We ran r²SCAN + spin-orbit coupling on n-type carriers in chalcopyrite-type LiPN2 and found that its Seebeck coefficient S at room temperature and doping concentration 1e+18 cm⁻³ is -390 uV/K, its Seebeck coefficient S at room temperature and doping concentration 1e+19 cm⁻³ is -201 uV/K and its Seebeck coefficient S at room temperature and doping concentration 1e+20 cm⁻³ is -62 uV/K. When mobile holes (h⁺) in Ca6TeSe5 (No. 12) is calculated with r²SCAN + spin-orbit coupling, the Seebeck coefficient S at room temperature and doping concentration 1e+18 cm⁻³ is 479 uV/K, the Seebeck coefficient S at room temperature and doping concentration 1e+19 cm⁻³ is 285 uV/K, the Seebeck coefficient S at room temperature and doping concentration 1e+20 cm⁻³ is 117 uV/K and the Seebeck coefficient S at room temperature and doping concentration 1e+21 cm⁻³ is 31 uV/K. When n-type carriers in TiPdSi (No. 62) is calculated with r²SCAN + spin-orbit coupling (remark: The undoped crystal's own electrons and holes change the coefficient by 10 μV/K or more up to 10²⁰ per cm³ at 300 K, up to 10²¹ at 600 K and up to 10²¹ at 900 K, and the second set's often at heavier doping and lower temperature too. Those values, of which some even have their sign reversed, hang on the overlap, and on giving electrons and holes the same relaxation time. HSE06 gives these bands no gap), the Seebeck coefficient S at room temperature and doping concentration 1e+18 cm⁻³ is 36 uV/K, the Seebeck coefficient S at room temperature and doping concentration 1e+19 cm⁻³ is 35 uV/K, the Seebeck coefficient S at room temperature and doping concentration 1e+20 cm⁻³ is 21 uV/K and the Seebeck coefficient S at room temperature and doping concentration 1e+21 cm⁻³ is -38 uV/K. When mobile holes (h⁺) in B2AsP (No. 122) is calculated with HSE06 + spin-orbit coupling, the Seebeck coefficient S at room temperature and doping concentration 1e+18 cm⁻³ is 462 uV/K, the Seebeck coefficient S at room temperature and doping concentration 1e+19 cm⁻³ is 272 uV/K, the Seebeck coefficient S at room temperature and doping concentration 1e+20 cm⁻³ is 121 uV/K and the Seebeck coefficient S at room temperature and doping concentration 1e+21 cm⁻³ is 36 uV/K. When n-type carriers in BiP3O9 (No. 14) is calculated with r²SCAN + spin-orbit coupling, the Seebeck coefficient S at room temperature and doping concentration 1e+18 cm⁻³ is -681 uV/K, the Seebeck coefficient S at room temperature and doping concentration 1e+19 cm⁻³ is -483 uV/K, the Seebeck coefficient S at room temperature and doping concentration 1e+20 cm⁻³ is -286 uV/K and the Seebeck coefficient S at room temperature and doping concentration 1e+21 cm⁻³ is -104 uV/K. We ran HSE06 + spin-orbit coupling on n-type carriers in BaSi7N10 (No. 7) and found that its Seebeck coefficient S at room temperature and doping concentration 1e+18 cm⁻³ is -473 uV/K, its Seebeck coefficient S at room temperature and doping concentration 1e+19 cm⁻³ is -278 uV/K, its Seebeck coefficient S at room temperature and doping concentration 1e+20 cm⁻³ is -107 uV/K and its Seebeck coefficient S at room temperature and doping concentration 1e+21 cm⁻³ is -20 uV/K. We ran HSE06 + spin-orbit coupling on holes in Ba2ZnSbP (P21/m) and found that its Seebeck coefficient S at room temperature and doping concentration 1e+18 cm⁻³ is 380 uV/K, its Seebeck coefficient S at room temperature and doping concentration 1e+19 cm⁻³ is 196 uV/K and its Seebeck coefficient S at room temperature and doping concentration 1e+20 cm⁻³ is 71 uV/K. We ran HSE06 + spin-orbit coupling on mobile holes (h⁺) in AgIn(SO4)2 (No. 12) (remark: The holes are so heavy that they may hop rather than move in bands, which the calculation assumes) and found that its Seebeck coefficient S at room temperature and doping concentration 1e+18 cm⁻³ is 777 uV/K, its Seebeck coefficient S at room temperature and doping concentration 1e+19 cm⁻³ is 579 uV/K, its Seebeck coefficient S at room temperature and doping concentration 1e+20 cm⁻³ is 380 uV/K and its Seebeck coefficient S at room temperature and doping concentration 1e+21 cm⁻³ is 181 uV/K. We ran HSE06 + spin-orbit coupling on n-type carriers in N-Nb2O5 and found that its Seebeck coefficient S at room temperature and doping concentration 1e+18 cm⁻³ is -458 uV/K, its Seebeck coefficient S at room temperature and doping concentration 1e+19 cm⁻³ is -264 uV/K, its Seebeck coefficient S at room temperature and doping concentration 1e+20 cm⁻³ is -93 uV/K and its Seebeck coefficient S at room temperature and doping concentration 1e+21 cm⁻³ is -15 uV/K. We ran r²SCAN + spin-orbit coupling on holes in NaHoSe2 (R-3m) and found that its Seebeck coefficient S at room temperature and doping concentration 1e+18 cm⁻³ is 450 uV/K, its Seebeck coefficient S at room temperature and doping concentration 1e+19 cm⁻³ is 260 uV/K, its Seebeck coefficient S at room temperature and doping concentration 1e+20 cm⁻³ is 120 uV/K and its Seebeck coefficient S at room temperature and doping concentration 1e+21 cm⁻³ is 44 uV/K. When n-type carriers in ABW-type LiZnPO4·H2O is calculated with r²SCAN + spin-orbit coupling, the Seebeck coefficient S at room temperature and doping concentration 1e+18 cm⁻³ is -412 uV/K, the Seebeck coefficient S at room temperature and doping concentration 1e+19 cm⁻³ is -221 uV/K and the Seebeck coefficient S at room temperature and doping concentration 1e+20 cm⁻³ is -72 uV/K. We ran r²SCAN + spin-orbit coupling on electrons in Sr2MgBiSb (Cmc21) (remark: The undoped crystal's own electrons and holes change the coefficient by 10 μV/K or more up to 10¹⁸ per cm³ at 900 K, and the second set's often at heavier doping and lower temperature too. Those values hang on the gap, and on giving electrons and holes the same relaxation time. r2SCAN usually makes a gap too narrow. HSE06 gives these bands a gap of 0.88 eV) and found that its Seebeck coefficient S at room temperature and doping concentration 1e+18 cm⁻³ is -383 uV/K, its Seebeck coefficient S at room temperature and doping concentration 1e+19 cm⁻³ is -194 uV/K and its Seebeck coefficient S at room temperature and doping concentration 1e+20 cm⁻³ is -60 uV/K. We ran HSE06 + spin-orbit coupling on mobile holes (h⁺) in Sn2TeSe6 (No. 12) and found that its Seebeck coefficient S at room temperature and doping concentration 1e+18 cm⁻³ is 500 uV/K, its Seebeck coefficient S at room temperature and doping concentration 1e+19 cm⁻³ is 305 uV/K, its Seebeck coefficient S at room temperature and doping concentration 1e+20 cm⁻³ is 133 uV/K and its Seebeck coefficient S at room temperature and doping concentration 1e+21 cm⁻³ is 32 uV/K. When mobile holes (h⁺) in Zr2Be17 (No. 166) is calculated with r²SCAN + spin-orbit coupling (remark: The undoped crystal's own electrons and holes change the coefficient by 10 μV/K or more up to 10²¹ per cm³ at 300 K, up to 10²¹ at 600 K and up to 10²¹ at 900 K, and the second set's often at heavier doping and lower temperature too. Those values hang on the overlap, and on giving electrons and holes the same relaxation time), the Seebeck coefficient S at room temperature and doping concentration 1e+18 cm⁻³ is 2 uV/K, the Seebeck coefficient S at room temperature and doping concentration 1e+19 cm⁻³ is 2 uV/K, the Seebeck coefficient S at room temperature and doping concentration 1e+20 cm⁻³ is 2 uV/K and the Seebeck coefficient S at room temperature and doping concentration 1e+21 cm⁻³ is 5 uV/K. When n-type carriers in CdZn4Te5 (No. 156) is calculated with HSE06 + spin-orbit coupling, the Seebeck coefficient S at room temperature and doping concentration 1e+18 cm⁻³ is -228 uV/K, the Seebeck coefficient S at room temperature and doping concentration 1e+19 cm⁻³ is -75 uV/K and the Seebeck coefficient S at room temperature and doping concentration 1e+20 cm⁻³ is -38 uV/K. When holes in AgCuZnGeTe4 (I-4) is calculated with r²SCAN + spin-orbit coupling (remark: The undoped crystal's own electrons and holes change the coefficient by 10 μV/K or more up to 10²⁰ per cm³ at 300 K, up to 10²⁰ at 600 K and up to 10²⁰ at 900 K, and the second set's often at heavier doping and lower temperature too. Those values, of which some even have their sign reversed, hang on the overlap, and on giving electrons and holes the same relaxation time. r2SCAN can close a real gap. HSE06 gives these bands a gap of 0.19 eV), the Seebeck coefficient S at room temperature and doping concentration 1e+18 cm⁻³ is -6 uV/K, the Seebeck coefficient S at room temperature and doping concentration 1e+19 cm⁻³ is -4 uV/K, the Seebeck coefficient S at room temperature and doping concentration 1e+20 cm⁻³ is 18 uV/K and the Seebeck coefficient S at room temperature and doping concentration 1e+21 cm⁻³ is 35 uV/K. We ran r²SCAN + spin-orbit coupling on mobile holes (h⁺) in Mg2AuGaSe4 (No. 121) (remark: The undoped crystal's own electrons and holes change the coefficient by 10 μV/K or more up to 10¹⁸ per cm³ at 900 K, and the second set's often at heavier doping and lower temperature too. Those values hang on the gap, and on giving electrons and holes the same relaxation time. r2SCAN usually makes a gap too narrow. HSE06 gives these bands a gap of 1.85 eV) and found that its Seebeck coefficient S at room temperature and doping concentration 1e+18 cm⁻³ is 736 uV/K, its Seebeck coefficient S at room temperature and doping concentration 1e+19 cm⁻³ is 538 uV/K, its Seebeck coefficient S at room temperature and doping concentration 1e+20 cm⁻³ is 343 uV/K and its Seebeck coefficient S at room temperature and doping concentration 1e+21 cm⁻³ is 155 uV/K. We ran r²SCAN + spin-orbit coupling on holes in Sr2PdTiO6 (I4/m) (remark: The undoped crystal's own electrons and holes change the coefficient by 10 μV/K or more up to 10¹⁸ per cm³ at 600 K and up to 10¹⁹ at 900 K, and the second set's often at heavier doping and lower temperature too. Those values, of which some even have their sign reversed, hang on the gap, and on giving electrons and holes the same relaxation time. r2SCAN usually makes a gap too narrow. HSE06 gives these bands a gap of 2.27 eV) and found that its Seebeck coefficient S at room temperature and doping concentration 1e+18 cm⁻³ is 735 uV/K, its Seebeck coefficient S at room temperature and doping concentration 1e+19 cm⁻³ is 537 uV/K, its Seebeck coefficient S at room temperature and doping concentration 1e+20 cm⁻³ is 343 uV/K and its Seebeck coefficient S at room temperature and doping concentration 1e+21 cm⁻³ is 166 uV/K. When holes in Pb(OH)Br (Pnma) is calculated with r²SCAN + spin-orbit coupling, the Seebeck coefficient S at room temperature and doping concentration 1e+18 cm⁻³ is 640 uV/K, the Seebeck coefficient S at room temperature and doping concentration 1e+19 cm⁻³ is 442 uV/K, the Seebeck coefficient S at room temperature and doping concentration 1e+20 cm⁻³ is 248 uV/K and the Seebeck coefficient S at room temperature and doping concentration 1e+21 cm⁻³ is 81 uV/K. We ran r²SCAN + spin-orbit coupling on n-type carriers in Rb2H7P3O9 (No. 2) and found that its Seebeck coefficient S at room temperature and doping concentration 1e+18 cm⁻³ is -592 uV/K, its Seebeck coefficient S at room temperature and doping concentration 1e+19 cm⁻³ is -394 uV/K, its Seebeck coefficient S at room temperature and doping concentration 1e+20 cm⁻³ is -207 uV/K and its Seebeck coefficient S at room temperature and doping concentration 1e+21 cm⁻³ is -52 uV/K. When mobile holes (h⁺) in tetragonal KN3 (No. 140) is calculated with HSE06 + spin-orbit coupling, the Seebeck coefficient S at room temperature and doping concentration 1e+18 cm⁻³ is 607 uV/K, the Seebeck coefficient S at room temperature and doping concentration 1e+19 cm⁻³ is 409 uV/K, the Seebeck coefficient S at room temperature and doping concentration 1e+20 cm⁻³ is 221 uV/K and the Seebeck coefficient S at room temperature and doping concentration 1e+21 cm⁻³ is 85 uV/K. We ran r²SCAN + spin-orbit coupling on n-type carriers in BaSr4S5 (No. 71) and found that its Seebeck coefficient S at room temperature and doping concentration 1e+18 cm⁻³ is -500 uV/K, its Seebeck coefficient S at room temperature and doping concentration 1e+19 cm⁻³ is -304 uV/K, its Seebeck coefficient S at room temperature and doping concentration 1e+20 cm⁻³ is -125 uV/K and its Seebeck coefficient S at room temperature and doping concentration 1e+21 cm⁻³ is -34 uV/K. We ran r²SCAN + spin-orbit coupling on electrons in MgHgTe2 (I-42d) and found that its Seebeck coefficient S at room temperature and doping concentration 1e+18 cm⁻³ is -230 uV/K, its Seebeck coefficient S at room temperature and doping concentration 1e+19 cm⁻³ is -82 uV/K and its Seebeck coefficient S at room temperature and doping concentration 1e+20 cm⁻³ is -24 uV/K. We ran HSE06 + spin-orbit coupling on n-type carriers in HgCdTe2 (No. 8) and found that its Seebeck coefficient S at room temperature and doping concentration 1e+18 cm⁻³ is -131 uV/K and its Seebeck coefficient S at room temperature and doping concentration 1e+19 cm⁻³ is -42 uV/K.